DFT results

Cs3RbAg2As2 in Pm
functional: r2SCAN+rVV10 shifted to the HSE06 gap
principal refractive index at 589 nm (34° from a): 2.65
n(589 nm) at 51° from c: 3.42
refractive index n along [010] at λ = 589 nm: 3.50

Ba3AgF7 in Cmcm
functional: r2SCAN shifted to the HSE06 gap
RI at 589 nm (along a): 1.60
refractive index n along [010] at λ = 589 nm: 1.58
index of refraction for c-polarized light (589 nm): 1.59

Ba2ZrTe2S2 in I4/mmm
functional: r2SCAN+rVV10 shifted to the HSE06 gap
index of refraction at 589 nm for light polarized perpendicular to the c-axis: 3.58
index of refraction for c-polarized light (589 nm): 3.31

K4GaBr7 in C2
functional: r2SCAN+rVV10 shifted to the HSE06 gap
refractive index n along [010] at λ = 589 nm: 1.72
principal refractive index at 589 nm (32° from a): 1.73
n(589 nm) at 56° from c: 1.73

Na5V2N5 in C2/m
functional: r2SCAN shifted to the HSE06 gap
RI at 589 nm (along a): 2.38
refractive index n along [010] at λ = 589 nm: 2.73
n(589 nm, E ⊥ ab): 2.85

Mg(SH)I in P63mc
functional: r2SCAN+rVV10 shifted to the HSE06 gap
index of refraction at 589 nm for light polarized perpendicular to the c-axis: 2.08
index of refraction for c-polarized light (589 nm): 2.07

BaFeF4 in Cmc21
functional: r2SCAN+U shifted to the HSE06 gap
RI at 589 nm (along a): 1.58
refractive index n along [010] at λ = 589 nm: 1.55
index of refraction for c-polarized light (589 nm): 1.57

KHS4 in P-1
functional: r2SCAN+rVV10 shifted to the HSE06 gap
refractive index for 589 nm light polarised at an angle of 21° to the b-axis: 1.83
n(589 nm) at 39° from c: 1.96
principal refractive index at 589 nm (50° from a): 2.50